1. Cu(HSO4)2 [P21/c]: r2SCAN+U+rVV10 (remark: the magnetic order is undecided) maximum local moment m_max 0.78 μ_B, magnetization 0.08 T, energy of the lowest non-ferromagnetic order relative to the ferromagnetic state 0.3 meV per magnetic atom
2. Cl8 Cu2 K1 Tc1 [No. 2]: r2SCAN+U+rVV10 heat of formation -1.08 eV atom⁻¹
3. F8 Pb2 U1 [No. 139]: HSE06 highest U on-site moment magnitude within atom-centered spheres 1.72 μ_B
4. N1 S3 Te4 Y8 [No. 166]: r2SCAN R(450 nm) 27 %, R(550 nm) 37 %, R(633 nm) 43 %, R(650 nm) 43 %
5. C2 Hf1 Ta1 [No. 59]: TM density of states within about 0.2 eV of the Fermi energy 0.266 states/eV per atom
6. SrMg2TcN4 [Pmn21]: HSE06 calculated smallest direct gap 1.39 eV
7. Ac2 Hg3 O6 [No. 12]: r2SCAN shifted to the HSE06 gap static index of refraction (electronic only) 2.05, clamped-ion dielectric permittivity ε(∞) 4.22, index of refraction at 589 nm 2.11, long-wavelength Δn 0.319, double refraction for 589 nm light 0.352, Abbe value 26
8. Ag1 Al1 Cd2 Te4 [No. 121], electron transport: HSE06+SOC Seebeck coefficient at 600 K and a carrier concentration of 1e+18 cm⁻³ -319 uV/K, Seebeck coefficient at 600 K and a carrier concentration of 1e+19 cm⁻³ -143 uV/K, Seebeck coefficient at 600 K and a carrier concentration of 1e+20 cm⁻³ -47 uV/K
9. ZrB2(10-11)/Sc2O2S(0001) stack: r2SCAN+rVV10 with HSE06 band edges (remark: this method failed a lab check: a barrier's change between two metals on one substrate) barrier height ΦBn 0.688 eV, barrier height ΦBp 2.55 eV
10. Hf4 Mn1 [No. 87], neutral carbon interstitial, 25-site supercell: WC density of states within about 0.4 eV of the Fermi energy 0.962 states/eV per atom
11. Au2 Y3 [No. 127]: r2SCAN ρ × λ (worst axis) 26.8 ×10⁻¹⁶ Ω m²
12. In1 N1 Ni3 [No. 221], (310)-oriented surface, treated as non-magnetic: r2SCAN work function φ 4.57 eV
13. Ga2 In2 N5 Y1 [No. 44]: PBEsol (remark: doubtful: two programs disagree under PBEsol) average ε∞ 7.878, orientationally averaged refractive index in the long-wavelength limit 2.807
14. Br6 Cs1 K2 Na3 [No. 12]: r2SCAN+rVV10 heat of formation -1.86 eV atom⁻¹
15. Co3 Fe2 Mn1 [No. 123]: r2SCAN second-order elastic constant C11 334 GPa, second-order elastic constant C12 146 GPa, second-order elastic constant C13 145 GPa, second-order elastic constant C33 321 GPa, second-order elastic constant C44 156 GPa, second-order elastic constant C66 157 GPa
16. Ti5Si4(100)/TiO2(110) [P42/mnm] stack: r2SCAN+rVV10 with HSE06 band edges (remark: this method failed a lab check: a barrier's change between two metals on one substrate) barrier height ΦBn 0.393 eV, barrier height ΦBp 2.98 eV
17. O1 Sn3 Zr1 [No. 221]: PBEsol density of states within about 0.2 eV of the Fermi energy 0.479 states/eV per atom, Voigt–Reuss–Hill shear modulus 30.44 GPa, Young's modulus E in the Hill approximation 82.51 GPa, c11 136.1 GPa, c12 74.49 GPa, c44 30.20 GPa
18. Co2 Mn1 V1 [No. 123]: r2SCAN distance between nearest cobalt atoms 2.50 angstrom, NN V–Mn separation 2.50 angstrom
19. K2Ni2TeO6 [C2/m]: r2SCAN+U bulk modulus B0 92 GPa
20. SiGe7 [P-4m2], at 1.5 GPa: rSCAN orientationally averaged effective hole mass (harmonic average) 0.094 m₀
21. Sr3In2O5Se [P4/mmm]: PBEsol (remark: doubtful) orientationally averaged effective hole mass (harmonic average) 1.093 m₀
22. SrZnIrO5 [C2/c]: r2SCAN mean Bader charge on strontium atoms 1.67 e, mean Bader charge on zinc atoms 1.35 e, mean Bader charge on iridium atoms 2.32 e, mean Bader charge on oxygen atoms -1.07 e
23. Al6 Gd2 Pt1 Si4 [No. 166], (0001)-oriented surface: r2SCAN work function φ 4.19 eV
24. calcium ferrite-type MgAl2O4 [Pnma]: r2SCAN mean Bader charge on magnesium atoms 1.77 e, mean Bader charge on aluminum atoms 2.58 e, mean Bader charge on oxygen atoms -1.73 e
25. Tm2O2S(0001)/WSe2(0001) interface: r2SCAN+rVV10 with HSE06 band edges (remark: 4f levels left out) ΔEv (Tm2O2S relative to WSe2) -0.594 eV, ΔEc (Tm2O2S relative to WSe2) 2.12 eV
26. Ba2 Br2 Cu1 S2 [No. 139]: r2SCAN+rVV10 V/N 27.0 Å³/atom
27. ordered Nb0.5Ta0.5W2 [No. 65]: PBEsol electrical resistivity at 300 K 3.6 micro-ohm cm
28. La1 Rh2 Si2 [No. 139]: r2SCAN SC gap 0.088 meV, London magnetic penetration depth 58 nm, SC coherence length (ξ) 780 nm, γ (with electron-phonon mass enhancement) 8.7 mJ/(K² mol of formula units), D(EF) including both spins 0.51 per eV per atom, intraband plasma frequency Ωp 4.1 eV
29. Au14 Cr1 Sb1 [No. 38]: r2SCAN Sb 5p orbital occupancy per atom 3.5, EF-referenced center of mass of the occupied Sb 5p partial DOS -4.43 eV
30. Cl2 Cu1 Na1 [No. 62]: r2SCAN mean Bader charge on sodium atoms 0.89 e, mean Bader charge on copper atoms 0.58 e, mean Bader charge on chlorine atoms -0.73 e
31. monolayer MoTe2 on Y(10-10): r2SCAN+rVV10 (remark: the sheet didn't stay whole) work of separation without relaxation 1.757 J/m2, interfacial spacing 2.346 angstrom, contact work function 3.454 eV, vacuum level with the sheet relative to that without it 0.949 eV
32. Cd2 Hg1 O6 Pu1 [No. 1]: r2SCAN+U magnetization 0.16 T